Simulation summary

1. Mn6Cu3Ga in P4/nmm: r2SCAN meta-GGA largest atomic moment 3.78 μB, magnetisation 0.00 T, size of the spin polarisation at Fermi level 0.00 %, lead of parallel spins over the best other order -237 meV per magnetic atom
2. WO2F in C2/c, #15: r2SCAN+U largest atomic moment 0.45 μB, magnetisation 0.00 T, lead of parallel spins over the best other order -17 meV per magnetic atom
3. LiV2Co2Pd7 in P4/mmm, #123: GGA-PBEsol (remark: the magnetic order is undecided) largest atomic moment 0.98 μB, magnetisation 0.00 T, size of the spin polarisation at Fermi level 0.00 %
4. Ru4O9 in C2/c, #15: r2SCAN meta-GGA largest atomic moment 0.88 μB, magnetisation 0.00 T, size of the spin polarisation at Fermi level 0.00 %, lead of parallel spins over the best other order -54 meV per magnetic atom